rock salt SiC
functional: PET-MAD-S 1.6 (machine-learned potential)
E − E_WZ: 786.0 meV/atom

ZnO in F-43m
functional: WC
E − E_WZ: 7.06 meV/atom